Task: estimate the r2SCAN+U result for MgFe$_{2}$O$_{5}$ [Cmcm].
Answer: magnetic moment 0.0 μB/atom

Q: What does TM give for Co$_{9}$ZnGa$_{2}$ [P4/mmm]?
A: The magnetic moment is 1.1 μB/atom.

Task: estimate the r2SCAN+U result for Sr3LaMnCrO8 [Amm2].
Answer: magnetic moment 0.0 μB/atom

Task: estimate the vdW-DF3-opt2 result for millerite (NiS) [R3m].
Answer: magnetic moment 0.0 μB/atom

Task: estimate the DFT-r2SCAN result for Ag$_{3}$F$_{4}$ [I-42d].
Answer: magnetic moment 0.1 μB/atom

Task: estimate the r2SCAN+U result for Zn4TiO5 [P-1].
Answer: magnetic moment 0.0 μB/atom

Task: estimate the DFT-r2SCAN result for Cu$_{6}$InO$_{8}$ [Fm-3m].
Answer: magnetic moment 0.1 μB/atom

Q: What does r2SCAN+U give for Ag2 Ni1 O4 P1 [#31]?
A: The magnetic moment is 0.0 μB/atom.